DFT results

Formula & Symmetry & Functional & Result \\
\hline
ordered WS0.5Se1.5 & P3m1, no. 156 & GFN1-xTB (tight binding) & cell volume V 109.9 Å³; number of atoms in the cell 6 \\
Cs3GaF6 & I4/mmm & SevenNet-l3i5+D3(BJ) (machine-learned potential) & cell volume V (20 atoms) 434.2 Å³ \\